Computed values

Formula & Space group & System & measured & Theory & Remark & Result \\
\hline
ZnS & P3m1 & - & ZnS (zincblende, F-43m): band gap 3.68 eV (300 K) & r2SCAN & - & calculated E$_g$ 2.73 eV \\
Hg$_6$SSe$_4$Te & P3m1 & - & - & r2SCAN+rVV10 & - & mean atomic volume 29.4 Å³ per atom \\
C14H14N12O6Zn & P-1 & - & - & r2SCAN+rVV10 & - & number of 3d electrons per zinc atom in filled states 10; centre of gravity of the occupied Zn 3d states with respect to the top of the valence band -3.85 eV; number of 2p electrons per carbon atom in filled states 2.5; centre of gravity of the occupied C 2p states with respect to the top of the valence band -5.45 eV; number of 2p electrons per oxygen atom in filled states 4.9; centre of gravity of the occupied O 2p states with respect to the top of the valence band -3.23 eV \\
AlIr(OH)$_6$ & P2$_1$ & - & - & r2SCAN & - & formation energy -1.39 eV per atom \\
Sr$_4$Sn$_4$O$_{11}$ & Pm & - & - & r2SCAN & - & bandgap (r2SCAN, SOC not included) 0.30 eV \\
TaWAs$_2$ & P2$_1$/c & (2,2) superlattice & - & PBEsol & - & mean atomic volume 16.7 Å³ per atom \\
In$_2$S & P6$_3$/mmc & - & - & LDA+SOC & doubtful & electronic density of states near the Fermi level (within about 0.2 eV) 0.364 states/eV per atom \\
Cu$_2$ZnF$_8$ & P2$_1$/c & - & - & r2SCAN & - & stiffness coefficient c$_{46}$ 3.2 GPa \\
Zr$_3$Rh$_2$Si$_3$ & Cmcm & - & - & r2SCAN & - & mean atomic volume 16.6 Å³ per atom \\
FeScF$_6$ & R$\bar{3}$ & - & - & r2SCAN+U & - & specific heat at constant volume at 298 K 0.773 J g⁻¹ K⁻¹ \\
paracelsian (BaAl$_2$Si$_2$O$_8$) & - & holes & - & r2SCAN + SOC & The holes are so heavy that they may hop rather than move in bands, which the calculation assumes & thermopower S with 1e+18 carriers/cm³ at room temperature 774 μV K⁻¹; thermopower S with 1e+19 carriers/cm³ at room temperature 575 μV K⁻¹; thermopower S with 1e+20 carriers/cm³ at room temperature 377 μV K⁻¹; thermopower S with 1e+21 carriers/cm³ at room temperature 177 μV K⁻¹ \\
ScZr$_2$Ir$_4$Zn & R$\bar{3}$m & - & - & r2SCAN & - & unscreened plasma energy of the conduction electrons 4.06 eV; ħω of the lowest plasmon 13.90 eV; solar absorptance of an opaque sample 46 %; VLT (10 nm film) 31 %; hyperbolic bandwidth 0.00 eV; mean interband ε″ (800–2500 nm) 34 \\
Cs$_4$Cu$_2$PBi & Amm2 & - & - & WC & - & hole effective mass (harmonic mean over directions) 1.136 m₀ \\
Co$_3$GaGe$_2$ & P6/mmm & - & - & r2SCAN & - & K$_0$ 146 GPa \\
chalcopyrite CuGaTe$_2$ & - & holes & - & HSE06 + SOC & - & thermopower S with 1e+18 carriers/cm³ at 600 K 524 μV K⁻¹; thermopower S with 1e+19 carriers/cm³ at 600 K 328 μV K⁻¹; thermopower S with 1e+20 carriers/cm³ at 600 K 154 μV K⁻¹; thermopower S with 1e+21 carriers/cm³ at 600 K 56 μV K⁻¹ \\
monoclinic Ga$_2$O$_3$ & - & germanium–aluminum defect pair (Ge$_{\mathrm{Ga}}$–Al$_{\mathrm{Ga}}$) & - & r2SCAN & - & lowest energy found relative to the nearest-neighbour configuration for defects 4.47 Å apart in charge state +1 0.01 eV \\
AlCr5S8 & F-43m & at 600 K & - & r2SCAN & - & frequency at which the normalised accumulated lattice thermal conductivity reaches 50% 58 1/cm; frequency at which the normalised accumulated lattice thermal conductivity reaches 90% 145 1/cm \\
MoSi & P2$_1$3 & - & - & HSE06 & - & lowest zone-center optical phonon frequency (negative if imaginary) 87.84 1/cm \\
Ag2SnSiS4 & Pmn21 & - & - & r2SCAN & without LO-TO splitting & highest-frequency Γ mode without LO–TO splitting 523 1/cm \\
Ho$_2$O$_2$Se & P$\bar{3}$m1 & - & - & r2SCAN & - & main component V$_{zz}$ of the EFG tensor at O -1.92 ×10²¹ V/m²; asymmetry parameter of the electric field gradient at O 0.00; O quadrupolar coupling magnitude 1.19 MHz; position of the highest-frequency peak in the oxygen NQR spectrum 0.357 MHz; main component V$_{zz}$ of the EFG tensor at Se 6.57 ×10²¹ V/m²; asymmetry parameter of the electric field gradient at Se 0.00 \\
Ru2FeAl & P4/mmm & - & - & r2SCAN & - & mean Bader charge on ruthenium atoms -1.29 e; mean Bader charge on iron atoms 0.51 e; mean Bader charge on aluminum atoms 2.07 e \\
Mg$_2$TiTaN$_4$ & P2/m & - & - & r2SCAN & - & color coordinate L* 54; a* -4; CIELAB b* -16; chroma C* 17 \\
monoclinic NaSbS$_2$ & C2/c & - & - & HSE06 + SOC & - & Seebeck coefficient S of the undoped material at 900 K -78 μV K⁻¹ \\
ScPdZn$_2$ & Fm$\bar{3}$m & - & - & r2SCAN & - & unscreened plasma energy of the conduction electrons 5.30 eV; ħω of the lowest plasmon 12.79 eV; Q$_{LSP}$ (−ε′/ε″) at 633 nm 0.56; solar absorptance of an opaque sample 43 %; VLT (10 nm film) 41 %; mean interband ε″ (800–2500 nm) 18 \\
Ra$_2$CuO$_2$Br & R$\bar{3}$m & - & - & r2SCAN+rVV10 & - & number of 3d electrons per copper atom in filled states 9.5; centre of gravity of the occupied Cu 3d states with respect to the top of the valence band -1.47 eV; number of 2p electrons per oxygen atom in filled states 5.4; centre of gravity of the occupied O 2p states with respect to the top of the valence band -2.53 eV; number of 4p electrons per bromine atom in filled states 5.8; centre of gravity of the occupied Br 4p states with respect to the top of the valence band -3.43 eV \\
Cu$_3$NbSe$_4$(110) deposited on BaB$_2$Se$_6$(001) & - & - & - & r2SCAN+rVV10 & - & interfacial work of separation 0.41 J m⁻²; shortest nearest-neighbour distance across the interface 2.33 Å; interface dipole 0.05 eV \\
Cs$_2$BiPuO$_6$ & Fm$\bar{3}$m & - & - & r2SCAN+U & - & Pu-projected spin moment magnitude from a calculation with spin-orbit coupling 1.30 μB \\
Au2BiSb & R-3m & - & - & r2SCAN+rVV10 & - & stiffness coefficient c$_{11}$ 124 GPa; stiffness coefficient c$_{12}$ 67.8 GPa; stiffness coefficient c$_{13}$ 89.0 GPa; stiffness coefficient c$_{33}$ 99.0 GPa; stiffness coefficient c$_{44}$ 48.8 GPa; stiffness coefficient c$_{14}$ 31.1 GPa \\
monoclinic ZrO2 & P21/c & F on O's site next to a vacancy of Zr & - & r2SCAN & the host may rearrange around F_O–v_Zr(+1); the host may rearrange around F_O–v_Zr(0); F_O–v_Zr can rearrange into a lower defect & ε(+1/0) − E$_v$ 0.64 eV \\
CaY$_2$CuAu$_2$In$_3$ & Amm2 & - & - & r2SCAN & - & number of 5s electrons per indium atom in filled states 1.3; centroid of the occupied In 5s PDOS (E$_F$ = 0) -5.71 eV; number of 5p electrons per indium atom in filled states 2.5; centroid of the occupied In 5p PDOS (E$_F$ = 0) -2.53 eV \\
BaZn(BO$_3$)F & P$\bar{6}$ & oxygen vacancy (V$_{\mathrm{O}}$) & - & r2SCAN with HSE06 band edges & further charges may be stable & ε(+2/0) − E$_v$ 2.94 eV; E$_c$ − ε(+2/0) 2.53 eV \\
cubic BaSnO3 & Pm-3m & Cl on O's site, in the growth that favours it most & - & r2SCAN with HSE06 band edges & further charges may be stable & formation energy at the VBM for charge state 0 2.90 eV \\